Computed values

B8O11Cl2 [Cmc21]
functional: r2SCAN+rVV10
total spin moment: 0.00 μB per formula unit

MoRhCo2 [P3m1]
functional: SOGGA
remark: another spin order may be lower
magnetic moment per formula unit: 3.17 μB

MnRhNiGe [F-43m]
functional: GGA-PBE
net magnetic moment: 4.16 μB/formula unit

Na2Co2B2O7 [P-31c]
functional: r²SCAN
remark: another spin order may be lower
total spin moment: 8.00 μB/formula unit

Ag3HfCl8 [C222]
functional: r2SCAN+rVV10
magnetic moment per formula unit: 0.35 μB

CoPb [P63/mmc]
functional: r²SCAN
remark: the magnetic order is undecided
total magnetization: 0.00 μB per formula unit

Ag2NiSe2O6 [R-3m]
functional: r²SCAN
net moment per formula unit: 0.00 μB

Mn2CoGeC [P4/mmm]
functional: r²SCAN
total spin moment: 0.00 μB/formula unit

TiCoNiSn [F-43m]
functional: r²SCAN
total magnetization: 0.00 μB per formula unit

rock-salt BaTe [Fm-3m]
functional: r²SCAN
total magnetic moment: 0.00 μB/formula unit

La3Mn2Sb3O14 [R-3m]
functional: GGA-PBEsol
remark: other calculations of this phase find no net moment
net magnetic moment: 9.98 μB per formula unit

SrLi9Co2 [P6/mmm]
functional: LDA
remark: another spin order may be lower
magnetic moment: 2.54 μB per formula unit